With r²SCAN+SOC, we obtain for InGa₃BBi₅ (R3m) (on the lattice of InGa3BSb5) an average DOS within approximately ±0.2 eV of the Fermi level of 0.098 states/eV per atom. Calculations on NaTiO(PO4) (P21/c) with r²SCAN shifted to the HSE06 gap yield a n(589 nm) for E ⊥ bc of 1.82, a refractive index at 589 nm for light polarized along b of 1.84 and a RI at 589 nm (along c) of 2.07. Calculations on C₁₃H₁₇NO₃ (P1̄) with r²SCAN+rVV10 yield a m_e* at 23° from [110] of 3.1 m_e, a m_e* at 8° from [101] of 4.7 m_e and a m_e* at 15° from [11̄1̄] of 6.3 m_e. Calculations on TaNbBi2O10 (Amm2) with DFT (PBEsol) yield a min. optical phonon freq. at Γ (imag. as negative) of 20.31 cm⁻¹, a direction-averaged optical dielectric constant of 4.888 and a n_avg (long-wavelength limit, mean over directions) of 2.211. With r²SCAN+rVV10, we obtain for GaCs₃Se₃ (P2₁/c) an energy above hull (E_hull) of 0.0 meV per atom, an atomisation energy per atom of 3.24 eV atom⁻¹ and a crystal density of 4.52 g/cm^3. As measured, ZrO2 (monoclinic, P21/c) at ambient pressure has a shear modulus of 96.5 GPa. As measured, ZrO2 (tetragonal, P42/nmc) at ambient pressure has a Young's modulus of 210 GPa (ceramic, approximate value, Y2O3-stabilised). Calculations on ZrO2 (P42/nmc) (at 5 GPa) with DFT (PBEsol) yield an arithmetic mean of the Voigt and Reuss shear moduli of 91.83 GPa, an aggregate Young's modulus Y (VRH) of 241.5 GPa, an elastic stiffness c11 of 404.1 GPa, an elastic stiffness c12 of 243.8 GPa and an elastic stiffness c13 of 83.63 GPa. Calculations on AlGaNb2O8 (Cm) (+0.5% uniaxial strain along [001]) with HSE06 hybrid DFT yield a calculated direct gap E_g,dir of 5.374 eV. Calculations on Cd3MgSe2S2 (R3m) (4 + 4 superlattice) with r2SCAN meta-GGA yield a reciprocal of the direction-averaged inverse hole effective mass of 0.430 m_e. With r2SCAN meta-GGA, we obtain for BaLi₂Si (Pmmn) (remark: metallic, and in good metals electrons carry most of the heat) a bulk/shear modulus ratio of 1.72, a longitudinal sound velocity of 4.07 km/s, a sound velocity v_T (shear mode) of 2.33 km/s, a mean sound speed of 2.59 km/s, a Debye temperature of 265 K and a κ_ph,min of 0.57 W/m-K. With DFT (PBEsol), we obtain for Co3PtNi2 (P2/m) (+1.5% uniaxial strain along [010]) an a-axis lattice constant of 4.352 Å, a b lattice parameter of 2.582 Å, a c of 6.107 Å, a crystal density of 11.84 g/cm^3, a mean nearest-neighbour distance of 2.446 Å and a d_min(Co–first shell) of 2.399 Å. Calculations on MoY₂O₆ (I4₁/acd) (at 300 K) with r2SCAN meta-GGA yield a median phonon mean free path for heat conduction of 1.9 nm, a median group velocity v_g of the heat carriers of 2.6 km/s and a median phonon lifetime (heat-carrying modes) of 0.82 ps. Calculations on Zr5TaGe4 (P4/m) with r2SCAN meta-GGA yield an ε_1 at 633 nm of 5.5 and an imaginary permittivity ε″ at 633 nm of 17. Calculations on CoLa₄Cl₅ (C2/m) with r²SCAN+rVV10 yield a V_zz(Co) of 24.9 ×10²¹ V/m², an asymmetry parameter of the electric field gradient at Co of 0.06, a magnitude of e²qQ/h at the Co site of 253 MHz and a highest Co NQR frequency of 54.2 MHz. With r²SCAN+D4, we obtain for SbAsTeSe₂ (R3m) an interlayer sliding barrier of 2.01 meV/Å² and a sliding barrier ΔE_slide (larger value if there are two inequivalent gaps) of 2.01 meV/Å². Calculations on Ir₃PaBa₄O₁₂ (R3̄m) with r2SCAN meta-GGA yield a CBM effective mass of 3.20 m_e. With r²SCAN+rVV10, we obtain for P4mm PbTiO3(100) on F-43m GaSb(110) a work of interfacial separation of 0.634 J m-2, a minimum atom–atom distance between film and substrate of 1.95 Å and a dipole potential step across the interface of -0.551 eV. Calculations on Al₂Pd₅Mg (Pbam) with r2SCAN meta-GGA yield a free-carrier plasma energy without interband screening of 3.80 eV, a lowest principal unscreened plasma frequency of 3.35 eV, a lowest volume plasmon energy E_p of 15.18 eV, a plasmonic figure of merit −ε′/ε″ at 633 nm of 0.58, a solar absorptance α_s (opaque) of 34 % and a light transmittance τ_v of a 10 nm layer of 27 %. Calculations on Ti₂Cu₂La₂Ba₂O₁₁ (P4/mmm) with r2SCAN meta-GGA (remark: without LO-TO splitting) yield a top zone-centre optical mode of 747 cm⁻¹. With r²SCAN+rVV10, we obtain for PdCu₃ (100) deposited on C-type Pr₂O₃ (100) a minimum atom–atom distance between film and substrate of 1.86 Å and a dipole potential step across the interface of 0.91 eV. With r²SCAN with HSE06 band edges, we obtain for the P_S defect in β-In₂S₃ (site 16h at 0 0.02 0.41) an unpaired electron number in the q = +1 state of 2, an unpaired electron number in the q = 0 state of 1 and an unpaired electron number in the q = -1 state of 0.00. Calculations on HfBaAs₂ (P6₃/mmc) with r²SCAN+rVV10 (remark: metallic, and in good metals electrons carry most of the heat) yield a bulk/shear modulus ratio of 1.70, a longitudinal sound velocity of 4.15 km/s, a sound velocity v_T (shear mode) of 2.38 km/s, a mean sound speed of 2.65 km/s, a Debye temperature of 266 K and a κ_ph,min of 0.56 W/m-K. With BLYP, we obtain for In₃HfN₄ (Pm3̄m) (remark: doubtful: it includes the strain energy of another functional's geometry) an enthalpy of formation of -0.10 eV atom⁻¹. With HSE06+SOC, we obtain for holes in BaSi₆ON₈ (Imm2) a Seebeck coefficient S at T = 900 K and doping concentration 1e+18 cm⁻³ of 823 μV/K, a Seebeck coefficient S at T = 900 K and doping concentration 1e+19 cm⁻³ of 625 μV/K, a Seebeck coefficient S at T = 900 K and doping concentration 1e+20 cm⁻³ of 426 μV/K and a Seebeck coefficient S at T = 900 K and doping concentration 1e+21 cm⁻³ of 228 μV/K. With r²SCAN+rVV10, we obtain for SnK₂I₄ (Cmmm) a Bader partial charge averaged over K sites of 0.83 e, a Bader partial charge averaged over Sn sites of 0.99 e and a Bader partial charge averaged over I sites of -0.66 e. Calculations on I4/mmm Ba4Sb2O(101) on I-42d CuGaS2(103) with r²SCAN+rVV10 with HSE06 band edges yield a VBM of Ba₄Sb₂O relative to CuGaS₂ of 0.907 eV and a CBM of Ba₄Sb₂O relative to CuGaS₂ of -0.320 eV. With r2SCAN meta-GGA, we obtain for Y6Ge2PS3 (C2/m) a 400–700 nm absorption cross section per volume of a sphere in water in the small-particle limit of 16 μm²/μm³ and a 700–1350 nm absorption cross section per volume of a sphere in water in the small-particle limit of 7.2 μm²/μm³. Calculations on Sr3BiMn2Ti2O12 (C2/m) with HSE06 hybrid DFT yield a calculated bandgap of 1.88 eV. With r2SCAN meta-GGA, we obtain for Al₂Au₂Cu₅ (C2/m) a Cu 3d electron count per atom (filled states) of 9.8, a centre of gravity of the occupied Cu 3d states with respect to the Fermi energy of -3.22 eV, an Au 5d electron count per atom (filled states) of 9.6, a centre of gravity of the occupied Au 5d states with respect to the Fermi energy of -5.39 eV, an Al 3p electron count per atom (filled states) of 2.7 and a centre of gravity of the occupied Al 3p states with respect to the Fermi energy of -4.06 eV. Calculations on Pt₄IrRh₇ (P3̄m1) with r2SCAN meta-GGA yield an average Bader volume of Rh of 13.6 Å³, an average Bader volume of Ir of 14.6 Å³ and an average Bader volume of Pt of 15.4 Å³. Calculations on the (010) surface of C8H8CoN4O2S2 (P21/c) (ending in H over H and C, from the bulk band edges) with r²SCAN+rVV10 yield a CBM depth below vacuum of 3.56 eV. Calculations on CuCeFr₂Cl₆ (Fm3̄m) with r²SCAN+U yield a minimum copper–chlorine bond distance d_min of 2.56 Å, a minimum cerium–chlorine bond distance d_min of 2.76 Å and a minimum francium–chlorine bond distance d_min of 3.77 Å. Calculations on OsRb₃Cs₂O₆ (C2/m) with r2SCAN meta-GGA yield a Cs 5p electron count per atom (filled states) of 5.9, a centre of gravity of the occupied Cs 5p states with respect to the top of the valence band of -9.21 eV, a Rb 4p electron count per atom (filled states) of 5.9, a centre of gravity of the occupied Rb 4p states with respect to the top of the valence band of -12.10 eV, an Os 5d electron count per atom (filled states) of 4.9 and a centre of gravity of the occupied Os 5d states with respect to the top of the valence band of -6.06 eV.